NaFeZr₂F₁₁ [C2/m] by r²SCAN+U => calculated minimum direct energy gap 3.10 eV